Simulation summary

Calculations on trigonal HfLaO$_{6}$Ta (P-31c, trigonal) (at T = 600 K) with r2SCAN yield a cubic anharmonic force as a percentage of the harmonic force at classical thermal displacements of 20, a percentage share of four-phonon interactions in the scattering of heat-conducting phonons of 10 and a percentage of lattice thermal conductivity from wave-like tunnelling of 22.